Calculated properties

Q: What does PBEsol+DMFT give for alpha-Co (P6<sub>3</sub>/mmc, #194)?
A: The max. long-lived d moment (PM state) is 0.639 μ_B, the largest unscreened (instantaneous) d-shell local moment is 1.583 μ_B and the quasiparticle mass renormalisation is 2.009.

Task: estimate the PBEsol+DMFT result for monoclinic CoLiNaO<sub>4</sub>Sn (P2/m, #10).
Answer: max. long-lived d moment (PM state) 2.876 μ_B and largest unscreened (instantaneous) d-shell local moment 2.899 μ_B

Q: What does PBEsol+DMFT give for monoclinic Fe<sub>3</sub>Ir<sub>8</sub> (C2/m, #12) ([001], [010] shear strain component = +3.38%)?
A: The max. long-lived d moment (PM state) is 1.204 μ_B, the largest unscreened (instantaneous) d-shell local moment is 2.156 μ_B and the quasiparticle mass renormalisation is 1.820.

Q: What does PBEsol+DMFT give for hexagonal B<sub>2</sub>Ti?
A: The max. long-lived d moment (PM state) is 0.000 μ_B and the largest unscreened (instantaneous) d-shell local moment is 1.556 μ_B.

Task: estimate the PBEsol+DMFT result for BaFe2O6 (P-31m) (remark: not the ground state).
Answer: max. long-lived d moment (PM state) 2.802 μ_B and largest unscreened (instantaneous) d-shell local moment 3.075 μ_B

Q: What does PBEsol+DMFT give for hexagonal PdPtTi (P6<sub>3</sub>/mmc, #194)?
A: The max. long-lived d moment (PM state) is 0.171 μ_B, the largest unscreened (instantaneous) d-shell local moment is 1.579 μ_B and the quasiparticle mass renormalisation is 1.157.

Task: estimate the PBEsol+DMFT result for D022 InPd<sub>3</sub>.
Answer: max. long-lived d moment (PM state) 0.014 μ_B and largest unscreened (instantaneous) d-shell local moment 0.684 μ_B

Task: estimate the PBEsol+DMFT result for a (100)-oriented surface of orthorhombic In<sub>2</sub>MnO<sub>8</sub>Te (Cmmm, #65) (9.9 Å thick film).
Answer: max. long-lived d moment (PM state) 3.001 μ_B and largest unscreened (instantaneous) d-shell local moment 3.189 μ_B

Task: estimate the PBEsol+DMFT result for orthorhombic Co<sub>3</sub>Fe<sub>4</sub>Mn (Pmmm, #47).
Answer: max. long-lived d moment (PM state) 1.244 μ_B, largest unscreened (instantaneous) d-shell local moment 2.254 μ_B and quasiparticle mass renormalisation 2.189

Q: What does PBEsol+DMFT give for trigonal Cr<sub>4</sub>Se<sub>8</sub>Zr (P-3m1, #164) ((0001) biaxial strain, ε = +0.75%)?
A: The max. long-lived d moment (PM state) is 3.061 μ_B and the largest unscreened (instantaneous) d-shell local moment is 3.320 μ_B.

Q: What does PBEsol+DMFT give for a (10-10)-oriented surface of hexagonal As<sub>2</sub>Hf<sub>6</sub>V (P-62m, #189) (6.4 Å thick film)?
A: The max. long-lived d moment (PM state) is 0.251 μ_B, the largest unscreened (instantaneous) d-shell local moment is 1.866 μ_B and the quasiparticle mass renormalisation is 1.027.

Q: What does PBEsol+DMFT give for orthorhombic Ga<sub>2</sub>O<sub>4</sub>V (Imma, #74)?
A: The max. long-lived d moment (PM state) is 2.908 μ_B and the largest unscreened (instantaneous) d-shell local moment is 2.992 μ_B.